Q: What does HSE06 give for the point defect Cu$_\text{i}$ in amorphous SnO$_{2}$ (mean across sites) (remark: this method failed its lab check; a learned potential made the glass; often metastable)?
A: The double donor level (2+/+) above E$_{v}$ is 2.65 eV and the double donor level (2+/+) below E$_{c}$ is -0.34 eV.

Q: What does r²SCAN with HSE06 band edges give for P on Zn's site in chalcopyrite ZnSiP2 (space group I-42d)?
A: The acceptor level (0/-) above E$_{v}$ is 1.59 eV and the acceptor level (0/-) below E$_{c}$ is 0.40 eV.

Q: What does r²SCAN+rVV10 with HSE06 band edges give for the point defect v$_\text{Te}$ in ZnAlSbTe (space group R3m) (remark: further charges may be stable)?
A: The transition level (2+/0) above E$_{v}$ is 0.46 eV, the transition level (2+/0) below E$_{c}$ is 1.59 eV, the transition level (0/2-) above E$_{v}$ is 1.23 eV and the transition level (0/2-) below E$_{c}$ is 0.82 eV.

Task: estimate the r²SCAN with HSE06 band edges result for the point defect Al$_\text{Sn}$ in Zn$_{2}$Sn$_{2}$As$_{3}$N (space group C2).
Answer: acceptor level (0/-) above E$_{v}$ 0.01 eV and acceptor level (0/-) below E$_{c}$ 0.27 eV

Task: estimate the r²SCAN+rVV10 with HSE06 band edges result for Cs vacancy in CsLiHgS2 (space group Cmme) (remark: further charges may be stable).
Answer: acceptor level (0/-) above E$_{v}$ 0.75 eV and acceptor level (0/-) below E$_{c}$ 2.74 eV

Task: estimate the HSE06 result for Br vacancy in Ba2(BO3)Br (space group P-3m1).
Answer: donor level (+/0) above E$_{v}$ 3.26 eV, donor level (+/0) below E$_{c}$ 1.63 eV, acceptor level (0/-) above E$_{v}$ 4.35 eV and acceptor level (0/-) below E$_{c}$ 0.54 eV

Q: What does r²SCAN+rVV10 with HSE06 band edges give for the point defect Cr$_\text{As}$ in As$_{2}$SO$_{6}$ (space group P2$_{1}$2$_{1}$2)?
A: The transition level (-/3-) above E$_{v}$ is 4.66 eV and the transition level (-/3-) below E$_{c}$ is 1.14 eV.

Task: estimate the r²SCAN+rVV10 with HSE06 band edges result for the point defect Mg$_\text{i}$ in α-germanium(II) telluride (space group R3m) (remark: further charges may be stable).
Answer: double donor level (2+/+) above E$_{v}$ 0.72 eV, double donor level (2+/+) below E$_{c}$ 0.00 eV, donor level (+/0) above E$_{v}$ 0.72 eV and donor level (+/0) below E$_{c}$ 0.00 eV

Q: What does r2SCAN give for a C$_\text{O}$-Sn$_\text{Ga}$ pair in β-gallium sesquioxide (space group C2/m) (remark: C_O–Sn_Ga(+5) may not be converged)?
A: The transition level (5+/+) above E$_{v}$ is 1.04 eV.

Q: What does HSE06 give for a v$_\text{As}$-v$_\text{B}$ pair in cubic boron monoarsenide (remark: v_As–v_B(-1) can rearrange into a lower defect; v_As–v_B can rearrange into a lower defect)?
A: The acceptor level (0/-) above E$_{v}$ is 0.72 eV and the acceptor level (0/-) below E$_{c}$ is 1.10 eV.

Task: estimate the DD-RSH-CAM result for the point defect Cl$_\text{O}$ in hexagonal barium aluminum oxide (space group P6$_{3}$) (6c site (0.18, 0.68, 0.74)).
Answer: transition level (+/-) above E$_{v}$ 6.34 eV and transition level (+/-) below E$_{c}$ 1.70 eV

Task: estimate the r²SCAN+rVV10 with HSE06 band edges result for Te vacancy in BaCuScTe2Se (space group Cmcm) (remark: further charges may be stable).
Answer: transition level (2+/0) above E$_{v}$ 0.67 eV and transition level (2+/0) below E$_{c}$ 0.34 eV

Task: estimate the r²SCAN+rVV10 with HSE06 band edges result for the point defect Li$_\text{Cd}$ in Mg$_{2}$Cd$_{2}$TeSe$_{3}$ (space group C2) (remark: further charges may be stable).
Answer: acceptor level (0/-) above E$_{v}$ 0.77 eV and acceptor level (0/-) below E$_{c}$ 1.61 eV

Q: What does HSE06 give for the point defect In$_\text{Hf}$ in ferroelectric orthorhombic hafnium(IV) oxide (remark: some electrons of In_Hf(-3) may be the host's own; the host may rearrange around In_Hf(-3))?
A: The transition level (-/3-) above E$_{v}$ is 5.64 eV and the transition level (-/3-) below E$_{c}$ is 0.44 eV.

Q: What does r²SCAN with HSE06 band edges give for the point defect Sb$_\text{Sn}$ in titanium tin oxide (TiSn$_{7}$O$_{16}$) (space group Immm) (Wyckoff 4j, x = 0.5, y = 0, z = 0.38) (remark: further charges may be stable)?
A: The donor level (+/0) above E$_{v}$ is 2.90 eV.

Q: What does r²SCAN with HSE06 band edges give for interstitial Lu in LuNbO4 (space group P2/c)?
A: The triple donor level (3+/2+) above E$_{v}$ is 3.39 eV and the triple donor level (3+/2+) below E$_{c}$ is 1.58 eV.